r2SCAN shifted to the HSE06 gap gives Al5C3N (space group P63mc) an index of refraction at 589 nm for light polarized perpendicular to the c-axis of 2.53 and a refractive index for 589 nm light polarised parallel to the c-axis of 2.71.

r2SCAN shifted to the HSE06 gap predicts that Rb2Cd2Si2O7 (space group P-31m, No. 162) has an index of refraction at 589 nm for light polarized perpendicular to the c-axis of 1.79 and a refractive index for 589 nm light polarised parallel to the c-axis of 1.77.

r2SCAN+rVV10 shifted to the HSE06 gap predicts that KCaLaCl6 (space group P-31c, No. 163) has an index of refraction at 589 nm for light polarized perpendicular to the c-axis of 1.65 and a refractive index for 589 nm light polarised parallel to the c-axis of 1.62.

r2SCAN shifted to the HSE06 gap predicts that K3Na3ZnF8 (space group R-3m) has an index of refraction at 589 nm for light polarized perpendicular to the c-axis of 1.37 and a refractive index for 589 nm light polarised parallel to the c-axis of 1.38.

r2SCAN+U+rVV10 shifted to the HSE06 gap gives FeAlBr6 (space group Cm, No. 8) a refractive index along the b axis at 589 nm of 1.83, an index of refraction at 589 nm along a principal axis tilted 4° from a of 1.99 and a n (λ = 589 nm, E nearly ⊥ ab) of 2.06.

r2SCAN+rVV10 shifted to the HSE06 gap gives Tl4Bi2S5 (space group Pnma, No. 62) an index of refraction for a-polarized light (589 nm) of 4.44, a refractive index along the b axis at 589 nm of 4.46 and a refractive index for 589 nm light polarised parallel to the c-axis of 4.66.

r2SCAN+rVV10 shifted to the HSE06 gap gives AgGaSiSe4 (space group I-4, No. 82) an index of refraction at 589 nm for light polarized perpendicular to the c-axis of 2.78 and a refractive index for 589 nm light polarised parallel to the c-axis of 2.71.

r2SCAN+U shifted to the HSE06 gap gives Zn2FeV3O11 (space group P-1, No. 2) an index of refraction at 589 nm along a principal axis tilted 36° from a of 2.21, an index of refraction at 589 nm along a principal axis tilted 23° from b of 2.28 and a n(589 nm) at 50° from c of 2.29.

r2SCAN+rVV10 shifted to the HSE06 gap gives NaHg2OsO4 (space group I-4m2, No. 119) an index of refraction at 589 nm for light polarized perpendicular to the c-axis of 2.08 and a refractive index for 589 nm light polarised parallel to the c-axis of 2.31.

r2SCAN+rVV10 shifted to the HSE06 gap predicts that BaGa2I8 (space group C2/m, No. 12) has a refractive index along the b axis at 589 nm of 2.12, a n(589 nm) at 39° from c of 2.14 and an index of refraction at 589 nm along a principal axis tilted 21° from a of 2.19.

r2SCAN+rVV10 shifted to the HSE06 gap gives Li2AgAuI4 (space group I-42m) an index of refraction at 589 nm for light polarized perpendicular to the c-axis of 2.18 and a refractive index for 589 nm light polarised parallel to the c-axis of 2.15.

r2SCAN shifted to the HSE06 gap predicts that K5SiO4(OH) (space group C2/m, No. 12) has an index of refraction at 589 nm along a principal axis tilted 52° from a of 1.58, a n(589 nm) at 35° from c of 1.59 and a refractive index along the b axis at 589 nm of 1.59.

r2SCAN shifted to the HSE06 gap gives KCr3Se3 (space group P63/m, No. 176) an index of refraction at 589 nm for light polarized perpendicular to the c-axis of 2.76 and a refractive index for 589 nm light polarised parallel to the c-axis of 2.30.

r2SCAN+rVV10 shifted to the HSE06 gap predicts that CsCeSiS4 (space group Pnma) has an index of refraction for a-polarized light (589 nm) of 2.00, a refractive index along the b axis at 589 nm of 2.04 and a refractive index for 589 nm light polarised parallel to the c-axis of 2.06.

r2SCAN+rVV10 shifted to the HSE06 gap gives C2H4AgN5O5 (space group Cc, No. 9) a refractive index along the b axis at 589 nm of 1.70, a n (λ = 589 nm, E nearly ⊥ ab) of 1.71 and an index of refraction at 589 nm along a principal axis tilted 8° from a of 1.85.

r2SCAN shifted to the HSE06 gap gives Ba2CaAmO6 (space group P21/c, No. 14) a n(589 nm) at 51° from c of 2.19, a refractive index along the b axis at 589 nm of 2.23 and an index of refraction at 589 nm along a principal axis tilted 16° from a of 2.25.

r2SCAN shifted to the HSE06 gap + spin-orbit coupling gives K4PbF6 (space group R-3c) an index of refraction at 589 nm for light polarized perpendicular to the c-axis of 1.54 and a refractive index for 589 nm light polarised parallel to the c-axis of 1.55.

r2SCAN+U shifted to the HSE06 gap gives FrFeVF6 (space group Imma, No. 74) an index of refraction for a-polarized light (589 nm) of 1.59, a refractive index along the b axis at 589 nm of 1.56 and a refractive index for 589 nm light polarised parallel to the c-axis of 1.60.

r2SCAN shifted to the HSE06 gap predicts that CaSO3 (calcium sulphite) (space group P21/m, No. 11) has a n(589 nm) at 19° from c of 1.73, a refractive index along the b axis at 589 nm of 1.83 and an index of refraction at 589 nm along a principal axis tilted 35° from a of 1.85.

r2SCAN shifted to the HSE06 gap + spin-orbit coupling predicts that RbBi(SCN)4 (space group P21212, No. 18) has an index of refraction for a-polarized light (589 nm) of 2.02, a refractive index along the b axis at 589 nm of 2.49 and a refractive index for 589 nm light polarised parallel to the c-axis of 2.33.

r2SCAN+rVV10 shifted to the HSE06 gap predicts that SrAu2Br8 (space group I422, No. 97) has an index of refraction at 589 nm for light polarized perpendicular to the c-axis of 2.47 and a refractive index for 589 nm light polarised parallel to the c-axis of 3.87.

r2SCAN+rVV10 shifted to the HSE06 gap gives CdBr2 (cadmium(II) bromide) (space group R-3m, No. 166) an index of refraction at 589 nm for light polarized perpendicular to the c-axis of 2.06 and a refractive index for 589 nm light polarised parallel to the c-axis of 2.03.

r2SCAN shifted to the HSE06 gap gives RaMgCr2O8 (space group P-3m1, No. 164) an index of refraction at 589 nm for light polarized perpendicular to the c-axis of 2.03 and a refractive index for 589 nm light polarised parallel to the c-axis of 2.00.

r2SCAN shifted to the HSE06 gap gives Cs2PdPt3O6 (space group R-3m, No. 166) an index of refraction at 589 nm for light polarized perpendicular to the c-axis of 1.71 and a refractive index for 589 nm light polarised parallel to the c-axis of 2.05.